DFT results

## monoclinic KScH2As2O8 (No. 15)
DFT (r2SCAN) results
elastic constant (C44): 22.7 GPa
elastic constant (C55): 22.5 GPa
elastic constant (C66): 36.3 GPa
elastic constant (C15): -4.6 GPa
elastic constant (C25): 1.9 GPa
elastic constant (C35): -10.4 GPa

## Sc9GaAl2 (P4/mmm)
DFT (r2SCAN) results
plasma frequency: 2.72 eV
rms Fermi velocity: 2.96 ×10⁵ m/s
resistivity times mean free path: 21.7 ×10⁻¹⁶ Ω m²
lowest plasma frequency: 2.56 eV
highest plasma frequency: 2.79 eV
resistivity times mean free path along best axis: 20.7 ×10⁻¹⁶ Ω m²

## monoclinic Tl2AgF8 (No. 12)
DFT (r2SCAN) results
mean spins with what they induce (Ag): 1 μB

## orthorhombic CaLuNO (No. 51)
rev-vdW-DF2 results
volume: 16.1 Å³ per atom

## rhombohedral CdIn6Br8 (No. 148)
r²SCAN+rVV10 shifted to the HSE06 gap results
refractive index at long wavelengths: 2.32
electronic permittivity: 5.40
refractive index at 589 nm: 2.53
birefringence at long wavelengths: 0.033
birefringence at 589 nm: 0.074
Abbe number: 7.4

## tetragonal TiNb2WCo2 (No. 107), +3% biaxial strain in the (001) plane
DFT (r2SCAN) results
strain normal to the (001) plane: -2.210 %

## InRuO4 (P2/c), gap: own, wavelength: 365, period: 100, width: 30, height: 150
Meep, on r²SCAN results
wire-grid extinction ratio at 365 nm: 14.2 dB
wire-grid transmittance at 365 nm: 70 %

## tetragonal GdSn3 (No. 123)
DFT (r2SCAN) results
net moment: 0.00 μB per atom

## tetragonal Zn3BeS4(0 0 1) slab (No. 121), outermost layer half a layer of Zn, subsurface 2 S, from the bulk band edges
DFT (r2SCAN) results
surface ionization energy: 5.81 eV

## Er4PdGa12 (Im-3m)
DFT (r2SCAN) results
colour CIELAB (L*): 83
colour CIELAB (a*): 1
colour CIELAB (b*): -2
colour CIELAB (C*): 2

## monoclinic C6H4BrNO (No. 14), at 4 GPa
MGGAC results
calculated band gap: 3.03 eV

## CaGeN2(001) with a ZrGe2(010) overlayer
r²SCAN+rVV10 results
remark: this method failed a lab check: work of separation
work of separation: 2.47 J/m²

## tetragonal lutetium oxybromide (No. 129), conduction electrons
r²SCAN + spin-orbit coupling results
highest power factor over relaxation time (300 K): 7.4 ×10¹⁰ W/(m K² s)
highest power factor over relaxation time (600 K): 23 ×10¹⁰ W/(m K² s)
highest power factor over relaxation time (900 K): 43 ×10¹⁰ W/(m K² s)

## trigonal K2LiCoH6 (No. 164)
DFT (r2SCAN) results
rms displacement along one axis at 0 K (K): 0.066 Å
rms displacement along one axis at 0 K (Li): 0.088 Å
rms displacement along one axis at 0 K (Co): 0.048 Å
rms displacement along one axis at 0 K (H): 0.140 Å

## high-pressure clinoenstatite (magnesium metasilicate), indium-for-magnesium substitution (site 1 of 2), 1 in 12
r²SCAN-L results
net spin moment of the cell: 1 μB
largest spin moment on one atom: 0.470 μB

## triclinic Li3Ni3FeO8 (No. 2)
r²SCAN+U results
site moments (Fe): 3.98 μB

## monoclinic K2Tl2IrO6 (No. 12)
DFT (r2SCAN) results
sizes of spin moments (with spin-orbit coupling, Ir): 0.44 μB
net spin moment (with spin-orbit coupling): 0.87 μB per formula unit

## NaSrCu (P-3m1)
r²SCAN, at 300 K with vibrations results
volume at 300 K with vibrations by r2SCAN: 36.30 Å³ per atom

## YNbB4 (Immm)
DFT (r2SCAN) results
plasma frequency: 4.08 eV
rms Fermi velocity: 7.08 ×10⁵ m/s
resistivity times mean free path: 21.9 ×10⁻¹⁶ Ω m²
lowest plasma frequency: 4.04 eV
highest plasma frequency: 4.12 eV
resistivity times mean free path along best axis: 20.9 ×10⁻¹⁶ Ω m²

## rhombohedral BaCu2Zn (No. 160)
DFT (r2SCAN) results
colour CIELAB (L*): 82
colour CIELAB (a*): 2
colour CIELAB (b*): 9
colour CIELAB (C*): 10

## orthorhombic ErNiC2(0 1 0) slab (No. 38), 4.5 Å film
PBEsol+DMFT results
largest lasting moment of a d shell in the paramagnet: 0.065 μB
largest instantaneous moment of a d shell: 1.032 μB
mass enhancement of the quasiparticles: 1.077

## L10 CoNi (P4/mmm), (110) surface, 3.4 Å film
DFT (PBEsol) results
work function: 4.91 eV

## NbV3O10 (P-4m2)
r²SCAN + spin-orbit coupling results
undoped Seebeck coefficient with scattering by density of states (900 K): -241 μV/K

## rhombohedral Y4Cu2ZnAl (No. 166)
DFT (r2SCAN) results
volume: 22.2 Å³ per atom